a-Ta-Si-O (cation ratio Ta:Si = 70:30) was studied in r²SCAN+rVV10 (remark: a learned potential made the glass), where its harmonic vibrational heat capacity per unit mass at 100 K equals 0.141 J g⁻¹ K⁻¹, its harmonic vibrational heat capacity per unit mass at 150 K equals 0.209 J g⁻¹ K⁻¹, its harmonic vibrational heat capacity per unit mass at 200 K equals 0.262 J g⁻¹ K⁻¹, its harmonic vibrational heat capacity per unit mass at 250 K equals 0.304 J g⁻¹ K⁻¹, its harmonic vibrational heat capacity per unit mass at 300 K equals 0.337 J g⁻¹ K⁻¹ and its harmonic vibrational heat capacity per unit mass at 400 K equals 0.383 J g⁻¹ K⁻¹.
Within r²SCAN+rVV10, a-Si0.493B0.288N0.219:H (27 at.% H, 2.413 g/cc) (remark: a learned potential made the glass) is found to have a harmonic vibrational heat capacity per unit mass at 100 K of 0.248 J g⁻¹ K⁻¹, a harmonic vibrational heat capacity per unit mass at 150 K of 0.426 J g⁻¹ K⁻¹, a harmonic vibrational heat capacity per unit mass at 200 K of 0.593 J g⁻¹ K⁻¹, a harmonic vibrational heat capacity per unit mass at 250 K of 0.741 J g⁻¹ K⁻¹, a harmonic vibrational heat capacity per unit mass at 300 K of 0.868 J g⁻¹ K⁻¹ and a harmonic vibrational heat capacity per unit mass at 400 K of 1.06 J g⁻¹ K⁻¹.
a-Ta-Zr-O (cation ratio Ta:Zr = 60:40) was studied in r²SCAN+rVV10 (remark: a learned potential made the glass), where its harmonic vibrational heat capacity per unit mass at 100 K equals 0.141 J g⁻¹ K⁻¹, its harmonic vibrational heat capacity per unit mass at 150 K equals 0.211 J g⁻¹ K⁻¹, its harmonic vibrational heat capacity per unit mass at 200 K equals 0.265 J g⁻¹ K⁻¹, its harmonic vibrational heat capacity per unit mass at 250 K equals 0.306 J g⁻¹ K⁻¹, its harmonic vibrational heat capacity per unit mass at 300 K equals 0.337 J g⁻¹ K⁻¹ and its harmonic vibrational heat capacity per unit mass at 400 K equals 0.376 J g⁻¹ K⁻¹.
a-Sb-Se-Ge (39 at.% Se and 22 at.% Ge, balance Sb) was studied in r²SCAN+rVV10 (remark: a learned potential made the glass), where its harmonic vibrational heat capacity per unit mass at 500 K equals 0.261 J g⁻¹ K⁻¹ and its harmonic vibrational heat capacity per unit mass at 600 K equals 0.262 J g⁻¹ K⁻¹.
a-Te-Sb-Ge (36 at.% Sb and 10 at.% Ge, balance Te) was studied in r²SCAN+rVV10 (remark: a learned potential made the glass), where its harmonic vibrational heat capacity per unit mass at 500 K equals 0.206 J g⁻¹ K⁻¹ and its harmonic vibrational heat capacity per unit mass at 600 K equals 0.207 J g⁻¹ K⁻¹.
Within r²SCAN, CuMo metallic glass (remark: a learned potential made the glass; the alloy has partly unmixed; some cells are partly ordered) is found to have a harmonic vibrational heat capacity per unit mass at 100 K of 0.198 J g⁻¹ K⁻¹, a harmonic vibrational heat capacity per unit mass at 150 K of 0.250 J g⁻¹ K⁻¹, a harmonic vibrational heat capacity per unit mass at 200 K of 0.275 J g⁻¹ K⁻¹, a harmonic vibrational heat capacity per unit mass at 250 K of 0.287 J g⁻¹ K⁻¹, a harmonic vibrational heat capacity per unit mass at 300 K of 0.295 J g⁻¹ K⁻¹ and a harmonic vibrational heat capacity per unit mass at 400 K of 0.302 J g⁻¹ K⁻¹.
a-Te-As-Ge (30 at.% As and 26 at.% Ge, balance Te) was studied in r²SCAN+rVV10 (remark: a learned potential made the glass), where its harmonic vibrational heat capacity per unit mass at 500 K equals 0.252 J g⁻¹ K⁻¹ and its harmonic vibrational heat capacity per unit mass at 600 K equals 0.253 J g⁻¹ K⁻¹.
Within r²SCAN+rVV10, a-In-Sn-Mg-O (cation ratio In:Sn:Mg = 35:35:30) (remark: a learned potential made the glass) is found to have a harmonic vibrational heat capacity per unit mass at 100 K of 0.172 J g⁻¹ K⁻¹, a harmonic vibrational heat capacity per unit mass at 150 K of 0.263 J g⁻¹ K⁻¹, a harmonic vibrational heat capacity per unit mass at 200 K of 0.335 J g⁻¹ K⁻¹, a harmonic vibrational heat capacity per unit mass at 250 K of 0.387 J g⁻¹ K⁻¹, a harmonic vibrational heat capacity per unit mass at 300 K of 0.425 J g⁻¹ K⁻¹ and a harmonic vibrational heat capacity per unit mass at 400 K of 0.473 J g⁻¹ K⁻¹.
amorphous Al95La5 oxynitride with 50% N was studied in r²SCAN+rVV10 (remark: a learned potential made the glass), where its harmonic vibrational heat capacity per unit mass at 100 K equals 0.190 J g⁻¹ K⁻¹, its harmonic vibrational heat capacity per unit mass at 150 K equals 0.345 J g⁻¹ K⁻¹, its harmonic vibrational heat capacity per unit mass at 200 K equals 0.487 J g⁻¹ K⁻¹, its harmonic vibrational heat capacity per unit mass at 250 K equals 0.605 J g⁻¹ K⁻¹, its harmonic vibrational heat capacity per unit mass at 300 K equals 0.699 J g⁻¹ K⁻¹ and its harmonic vibrational heat capacity per unit mass at 400 K equals 0.828 J g⁻¹ K⁻¹.
a-Ge-Sb-Te (34 at.% Sb and 32 at.% Te, balance Ge) was studied in r²SCAN+rVV10 (remark: a learned potential made the glass), where its harmonic vibrational heat capacity per unit mass at 500 K equals 0.230 J g⁻¹ K⁻¹ and its harmonic vibrational heat capacity per unit mass at 600 K equals 0.231 J g⁻¹ K⁻¹.
Within r²SCAN+rVV10, amorphous Ge33As17Te50 (remark: a learned potential made the glass) is found to have a harmonic vibrational heat capacity per unit mass at 100 K of 0.189 J g⁻¹ K⁻¹, a harmonic vibrational heat capacity per unit mass at 150 K of 0.217 J g⁻¹ K⁻¹, a harmonic vibrational heat capacity per unit mass at 200 K of 0.229 J g⁻¹ K⁻¹, a harmonic vibrational heat capacity per unit mass at 250 K of 0.236 J g⁻¹ K⁻¹, a harmonic vibrational heat capacity per unit mass at 300 K of 0.239 J g⁻¹ K⁻¹ and a harmonic vibrational heat capacity per unit mass at 400 K of 0.243 J g⁻¹ K⁻¹.
a-Si0.5N0.5:H (40 at.% H, 2.188 g/cc) was studied in r²SCAN+rVV10 (remark: a learned potential made the glass), where its harmonic vibrational heat capacity per unit mass at 500 K equals 1.25 J g⁻¹ K⁻¹ and its harmonic vibrational heat capacity per unit mass at 600 K equals 1.37 J g⁻¹ K⁻¹.
Within r²SCAN+rVV10, a-Hf-Mg-La-O (cation ratio Hf:Mg:La = 55:40:5) (remark: a learned potential made the glass) is found to have a harmonic vibrational heat capacity per unit mass at 100 K of 0.138 J g⁻¹ K⁻¹, a harmonic vibrational heat capacity per unit mass at 150 K of 0.213 J g⁻¹ K⁻¹, a harmonic vibrational heat capacity per unit mass at 200 K of 0.272 J g⁻¹ K⁻¹, a harmonic vibrational heat capacity per unit mass at 250 K of 0.316 J g⁻¹ K⁻¹, a harmonic vibrational heat capacity per unit mass at 300 K of 0.348 J g⁻¹ K⁻¹ and a harmonic vibrational heat capacity per unit mass at 400 K of 0.388 J g⁻¹ K⁻¹.
a-Hf-Al-O (cation ratio Hf:Al = 81:19) was studied in r²SCAN+rVV10 (remark: a learned potential made the glass), where its harmonic vibrational heat capacity per unit mass at 500 K equals 0.354 J g⁻¹ K⁻¹ and its harmonic vibrational heat capacity per unit mass at 600 K equals 0.367 J g⁻¹ K⁻¹.
Within r²SCAN+rVV10, a-Ti-Nb-Ga-Zr-O (cation ratio Ti:Nb:Ga:Zr = 67:17:9:7) (remark: a learned potential made the glass) is found to have a harmonic vibrational heat capacity per unit mass at 100 K of 0.219 J g⁻¹ K⁻¹, a harmonic vibrational heat capacity per unit mass at 150 K of 0.352 J g⁻¹ K⁻¹, a harmonic vibrational heat capacity per unit mass at 200 K of 0.457 J g⁻¹ K⁻¹, a harmonic vibrational heat capacity per unit mass at 250 K of 0.537 J g⁻¹ K⁻¹, a harmonic vibrational heat capacity per unit mass at 300 K of 0.595 J g⁻¹ K⁻¹ and a harmonic vibrational heat capacity per unit mass at 400 K of 0.672 J g⁻¹ K⁻¹.
a-Te-Si-Ge (12 at.% Si and 8 at.% Ge, balance Te) was studied in r²SCAN+rVV10 (remark: a learned potential made the glass), where its harmonic vibrational heat capacity per unit mass at 100 K equals 0.171 J g⁻¹ K⁻¹, its harmonic vibrational heat capacity per unit mass at 150 K equals 0.194 J g⁻¹ K⁻¹, its harmonic vibrational heat capacity per unit mass at 200 K equals 0.205 J g⁻¹ K⁻¹, its harmonic vibrational heat capacity per unit mass at 250 K equals 0.211 J g⁻¹ K⁻¹, its harmonic vibrational heat capacity per unit mass at 300 K equals 0.215 J g⁻¹ K⁻¹ and its harmonic vibrational heat capacity per unit mass at 400 K equals 0.218 J g⁻¹ K⁻¹.
Within r²SCAN, Zr-Al-Ni metallic glass (27 at.% Al and 18 at.% Ni, balance Zr) (remark: a learned potential made the glass) is found to have a harmonic vibrational heat capacity per unit mass at 500 K of 0.357 J g⁻¹ K⁻¹ and a harmonic vibrational heat capacity per unit mass at 600 K of 0.360 J g⁻¹ K⁻¹.
a-Si-Sr-O (cation ratio Si:Sr = 60:40) was studied in r²SCAN+rVV10 (remark: a learned potential made the glass), where its harmonic vibrational heat capacity per unit mass at 500 K equals 0.696 J g⁻¹ K⁻¹ and its harmonic vibrational heat capacity per unit mass at 600 K equals 0.731 J g⁻¹ K⁻¹.
Within r²SCAN+rVV10, a-(Zr0.81Ti0.19)O2 (remark: a learned potential made the glass) is found to have a harmonic vibrational heat capacity per unit mass at 100 K of 0.182 J g⁻¹ K⁻¹, a harmonic vibrational heat capacity per unit mass at 150 K of 0.293 J g⁻¹ K⁻¹, a harmonic vibrational heat capacity per unit mass at 200 K of 0.379 J g⁻¹ K⁻¹, a harmonic vibrational heat capacity per unit mass at 250 K of 0.443 J g⁻¹ K⁻¹, a harmonic vibrational heat capacity per unit mass at 300 K of 0.489 J g⁻¹ K⁻¹ and a harmonic vibrational heat capacity per unit mass at 400 K of 0.547 J g⁻¹ K⁻¹.
Fe-B-W metallic glass (12 at.% B and 10 at.% W, balance Fe) was studied in r²SCAN (remark: a learned potential made the glass), where its harmonic vibrational heat capacity per unit mass at 500 K equals 0.376 J g⁻¹ K⁻¹ and its harmonic vibrational heat capacity per unit mass at 600 K equals 0.382 J g⁻¹ K⁻¹.
a-Se-Sb-Ge (32 at.% Sb and 7 at.% Ge, balance Se) was studied in r²SCAN+rVV10 (remark: a learned potential made the glass), where its harmonic vibrational heat capacity per unit mass at 100 K equals 0.202 J g⁻¹ K⁻¹, its harmonic vibrational heat capacity per unit mass at 150 K equals 0.234 J g⁻¹ K⁻¹, its harmonic vibrational heat capacity per unit mass at 200 K equals 0.248 J g⁻¹ K⁻¹, its harmonic vibrational heat capacity per unit mass at 250 K equals 0.256 J g⁻¹ K⁻¹, its harmonic vibrational heat capacity per unit mass at 300 K equals 0.260 J g⁻¹ K⁻¹ and its harmonic vibrational heat capacity per unit mass at 400 K equals 0.264 J g⁻¹ K⁻¹.
a-Ge-Pb-O (cation ratio Ge:Pb = 50:50) was studied in r²SCAN+rVV10 (remark: a learned potential made the glass), where its harmonic vibrational heat capacity per unit mass at 100 K equals 0.160 J g⁻¹ K⁻¹, its harmonic vibrational heat capacity per unit mass at 150 K equals 0.210 J g⁻¹ K⁻¹, its harmonic vibrational heat capacity per unit mass at 200 K equals 0.247 J g⁻¹ K⁻¹, its harmonic vibrational heat capacity per unit mass at 250 K equals 0.275 J g⁻¹ K⁻¹, its harmonic vibrational heat capacity per unit mass at 300 K equals 0.296 J g⁻¹ K⁻¹ and its harmonic vibrational heat capacity per unit mass at 400 K equals 0.325 J g⁻¹ K⁻¹.
Within r²SCAN+rVV10, a-Se-Sb-Ag (35 at.% Sb and 7 at.% Ag, balance Se) (remark: a learned potential made the glass) is found to have a harmonic vibrational heat capacity per unit mass at 500 K of 0.257 J g⁻¹ K⁻¹ and a harmonic vibrational heat capacity per unit mass at 600 K of 0.258 J g⁻¹ K⁻¹.
a-Si35.6B6.8O9.8N47.8 was studied in r²SCAN+rVV10 (remark: a learned potential made the glass), where its harmonic vibrational heat capacity per unit mass at 100 K equals 0.169 J g⁻¹ K⁻¹, its harmonic vibrational heat capacity per unit mass at 150 K equals 0.321 J g⁻¹ K⁻¹, its harmonic vibrational heat capacity per unit mass at 200 K equals 0.466 J g⁻¹ K⁻¹, its harmonic vibrational heat capacity per unit mass at 250 K equals 0.595 J g⁻¹ K⁻¹, its harmonic vibrational heat capacity per unit mass at 300 K equals 0.705 J g⁻¹ K⁻¹ and its harmonic vibrational heat capacity per unit mass at 400 K equals 0.875 J g⁻¹ K⁻¹.
a-B0.648N0.352:H (12 at.% H, 2.640 g/cc) was studied in r²SCAN+rVV10 (remark: a learned potential made the glass), where its harmonic vibrational heat capacity per unit mass at 100 K equals 0.121 J g⁻¹ K⁻¹, its harmonic vibrational heat capacity per unit mass at 150 K equals 0.299 J g⁻¹ K⁻¹, its harmonic vibrational heat capacity per unit mass at 200 K equals 0.509 J g⁻¹ K⁻¹, its harmonic vibrational heat capacity per unit mass at 250 K equals 0.724 J g⁻¹ K⁻¹, its harmonic vibrational heat capacity per unit mass at 300 K equals 0.925 J g⁻¹ K⁻¹ and its harmonic vibrational heat capacity per unit mass at 400 K equals 1.26 J g⁻¹ K⁻¹.
a-Te-Ge-Sb (31 at.% Ge and 11 at.% Sb, balance Te) was studied in r²SCAN+rVV10 (remark: a learned potential made the glass), where its harmonic vibrational heat capacity per unit mass at 500 K equals 0.225 J g⁻¹ K⁻¹ and its harmonic vibrational heat capacity per unit mass at 600 K equals 0.225 J g⁻¹ K⁻¹.
a-Hf29Si5.7Zr3O36.1N26.2 was studied in r²SCAN+rVV10 (remark: a learned potential made the glass), where its harmonic vibrational heat capacity per unit mass at 100 K equals 0.118 J g⁻¹ K⁻¹, its harmonic vibrational heat capacity per unit mass at 150 K equals 0.172 J g⁻¹ K⁻¹, its harmonic vibrational heat capacity per unit mass at 200 K equals 0.217 J g⁻¹ K⁻¹, its harmonic vibrational heat capacity per unit mass at 250 K equals 0.251 J g⁻¹ K⁻¹, its harmonic vibrational heat capacity per unit mass at 300 K equals 0.277 J g⁻¹ K⁻¹ and its harmonic vibrational heat capacity per unit mass at 400 K equals 0.312 J g⁻¹ K⁻¹.
a-Hf-Al-Ti-O (cation ratio Hf:Al:Ti = 67:22:11) was studied in r²SCAN+rVV10 (remark: a learned potential made the glass), where its harmonic vibrational heat capacity per unit mass at 100 K equals 0.127 J g⁻¹ K⁻¹, its harmonic vibrational heat capacity per unit mass at 150 K equals 0.196 J g⁻¹ K⁻¹, its harmonic vibrational heat capacity per unit mass at 200 K equals 0.252 J g⁻¹ K⁻¹, its harmonic vibrational heat capacity per unit mass at 250 K equals 0.295 J g⁻¹ K⁻¹, its harmonic vibrational heat capacity per unit mass at 300 K equals 0.327 J g⁻¹ K⁻¹ and its harmonic vibrational heat capacity per unit mass at 400 K equals 0.370 J g⁻¹ K⁻¹.
amorphous Ge34As28Te38 was studied in r²SCAN+rVV10 (remark: a learned potential made the glass), where its harmonic vibrational heat capacity per unit mass at 100 K equals 0.193 J g⁻¹ K⁻¹, its harmonic vibrational heat capacity per unit mass at 150 K equals 0.226 J g⁻¹ K⁻¹, its harmonic vibrational heat capacity per unit mass at 200 K equals 0.241 J g⁻¹ K⁻¹, its harmonic vibrational heat capacity per unit mass at 250 K equals 0.249 J g⁻¹ K⁻¹, its harmonic vibrational heat capacity per unit mass at 300 K equals 0.254 J g⁻¹ K⁻¹ and its harmonic vibrational heat capacity per unit mass at 400 K equals 0.259 J g⁻¹ K⁻¹.
a-Hf23.3La9.2Si5.6Al2O29.9N29.9 was studied in r²SCAN+rVV10 (remark: a learned potential made the glass), where its harmonic vibrational heat capacity per unit mass at 100 K equals 0.126 J g⁻¹ K⁻¹, its harmonic vibrational heat capacity per unit mass at 150 K equals 0.181 J g⁻¹ K⁻¹, its harmonic vibrational heat capacity per unit mass at 200 K equals 0.224 J g⁻¹ K⁻¹, its harmonic vibrational heat capacity per unit mass at 250 K equals 0.258 J g⁻¹ K⁻¹, its harmonic vibrational heat capacity per unit mass at 300 K equals 0.283 J g⁻¹ K⁻¹ and its harmonic vibrational heat capacity per unit mass at 400 K equals 0.316 J g⁻¹ K⁻¹.
amorphous Si35Al31B20P14 oxide was studied in r²SCAN+rVV10 (remark: a learned potential made the glass), where its harmonic vibrational heat capacity per unit mass at 500 K equals 1.01 J g⁻¹ K⁻¹ and its harmonic vibrational heat capacity per unit mass at 600 K equals 1.08 J g⁻¹ K⁻¹.
Ni-W-B metallic glass (38 at.% W and 12 at.% B, balance Ni) was studied in r²SCAN (remark: a learned potential made the glass), where its harmonic vibrational heat capacity per unit mass at 100 K equals 0.136 J g⁻¹ K⁻¹, its harmonic vibrational heat capacity per unit mass at 150 K equals 0.177 J g⁻¹ K⁻¹, its harmonic vibrational heat capacity per unit mass at 200 K equals 0.200 J g⁻¹ K⁻¹, its harmonic vibrational heat capacity per unit mass at 250 K equals 0.213 J g⁻¹ K⁻¹, its harmonic vibrational heat capacity per unit mass at 300 K equals 0.222 J g⁻¹ K⁻¹ and its harmonic vibrational heat capacity per unit mass at 400 K equals 0.232 J g⁻¹ K⁻¹.